DFT results

Q: What does r²SCAN give for FeKS₃Ta (P2₁/m)?
A: The energy of formation is -1.16 eV per atom.

Task: estimate the r²SCAN result for amorphous Zr32Ta27Al26Hf15 oxide (remark: a learned potential made the glass).
Answer: static dielectric constant 18.062

Q: What does r²SCAN give for Cu₄La₃Si₄ (Immm)?
A: The field gradient Vzz (Cu) is -2.28 ×10²¹ V/m², the field gradient's asymmetry (Cu) is 0.39, the quadrupole coupling size (Cu) is 12.1 MHz and the highest NQR line (Cu) is 6.21 MHz.

Task: estimate the r2SCAN+U result for Ac3Ga2CrO9 (P-3m1).
Answer: net moment 0.00 μB per atom

Task: estimate the r²SCAN result for Ba6SrMg5 (Immm).
Answer: energy of formation -0.02 eV per atom

Q: What does r²SCAN give for B₃K₂O₈Sb (P2₁/c) (600 K)?
A: The frequency below which heat is carried (50%) is 61 cm-1 and the frequency below which heat is carried (90%) is 416 cm-1.

Q: What does r²SCAN give for a (102)-oriented ordered Cd₀.₅Zn₀.₅S surface (I4̄2d) (top layer S, then Cd₂Zn₂S₂, from the bulk band edges)?
A: The surface electron affinity is 4.32 eV.

Task: estimate the r2SCAN with HSE06 band edges result for the point defect Li(Sr) in alpha-strontium cyanamide (remark: further charges may be stable).
Answer: transition level above valence band (0/-1) 1.35 eV and transition level below conduction band (0/-1) 3.48 eV

Q: What does PET-MAD-S 1.6 (machine-learned potential) give for Pb₂S₄SnZn (P4/mmm)?
A: The shear modulus (Hill average) is 23.85 GPa, the Young's modulus (Hill average) is 62.13 GPa, the elastic constant C11 is 88.24 GPa, the elastic constant C12 is 52.85 GPa, the elastic constant C13 is 22.24 GPa and the elastic constant C33 is 101.8 GPa.

Task: estimate the r²SCAN result for PtRu₃Y₂ (R3̄m).
Answer: permittivity at 633 nm (ε1) -12 and permittivity at 633 nm (ε2) 35

Task: estimate the r²SCAN result for O₆SnTi₂ (P3̄1m).
Answer: energy above hull 45 meV/atom, cohesive energy 6.09 eV/atom, density 5.33 g/cm³ and formation energy with spin-orbit coupling -2.793 eV/atom

Q: What does r2SCAN+U+rVV10 give for FeNpBr6 (P-31m)?
A: The volume is 31.7 Å³ per atom.